First-principles data

OsOBrCl (No. 44) by r2SCAN+rVV10 -> E above hull 2 meV atom⁻¹, atomization energy per atom 4.29 eV per atom, mass per unit volume 6.86 g cm⁻³, energy of formation including the spin-orbit interaction -0.739 eV per atom
RaLaBr5 (No. 15) by r2SCAN+rVV10 -> Vzz at the Ra nucleus 8.56 ×10²¹ V/m², Ra quadrupolar asymmetry parameter ηQ 0.23, Vzz at the La nucleus 6.82 ×10²¹ V/m², La quadrupolar asymmetry parameter ηQ 0.66, La quadrupolar coupling magnitude 34.0 MHz, highest pure quadrupole resonance frequency of lanthanum 6.95 MHz
Be2SeS (No. 122), vacant Se site, under the most favorable growth conditions for the defect by r2SCAN with HSE06 band edges (remark: further charges may be stable) -> E_form (EF at midgap) 2.80 eV
AgRhS2 (R-3m), holes by HSE06 + spin-orbit coupling -> Seebeck coefficient at 900 K and a carrier concentration of 1e+18 cm⁻³ 805 μV/K, Seebeck coefficient at 900 K and a carrier concentration of 1e+19 cm⁻³ 609 μV/K, Seebeck coefficient at 900 K and a carrier concentration of 1e+20 cm⁻³ 411 μV/K, Seebeck coefficient at 900 K and a carrier concentration of 1e+21 cm⁻³ 216 μV/K